Simulation summary

HSE06 gives stannite Cu$_{2}$HgSiTe$_{4}$ (+2% uniaxial strain along [100]) a lattice constant c of 11.81 angstrom, a D$_{calc}$ of 6.356 g/cm^3, a nearest-neighbor distance averaged over all atoms of 2.593 angstrom, a smallest first-neighbour distance of copper of 2.593 angstrom, a distance from copper to the furthest atom in its first coordination sphere of 2.596 angstrom and an average transverse strain of -0.832 %. When unstrained Cu2HgSiTe4 (stannite, I-42m) is measured, a = 6.092, c = 11.831 Å (300 K) and the density is 6.551 g/cm³ (300 K, X-ray).

SevenNet-0 (machine-learned potential) gives a neutral O monovacancy in trigonal H$_{6}$Cu$_{3}$ZnO$_{6}$Cl$_{2}$ (space group P-3m1) (36-atom cell, from the pure elements) a formation energy E$_{f}$ of 3.13 eV.

r2SCAN predicts that Sc2NiIrIn4 (space group Amm2) has a product of resistivity and electron mean free path along the least favourable axis of 20.9 ×10⁻¹⁶ Ω m².

r²SCAN with HSE06 band edges predicts that a F dopant on an O site in monoclinic Ba$_{2}$LaTaO$_{6}$ (space group P2$_{1}$/c) (site 4e at 0.2 0.0 0.27) (remark: further charges may be stable) has an E(+1/0) - E$_{VBM}$ of 4.82 eV and a donor ionization energy (+1/0) of 0.27 eV.